Calculated properties

rhombohedral AuSn2 [R-3m] by r²SCAN => absorption of a small sphere in water (400 to 700 nm) 14 μm²/μm³, absorption of a small sphere in water (700 to 1350 nm) 3.0 μm²/μm³